Simulation summary

DD-RSH-CAM run on rock-salt strontium monotelluride (Fm-3m), point defect Te(i) finished: (2+/+) level relative to the valence band maximum = 0.23 eV, (2+/+) level's depth below the conduction band minimum = 2.68 eV, (+/0) level relative to the valence band maximum = 0.50 eV, (+/0) level's depth below the conduction band minimum = 2.41 eV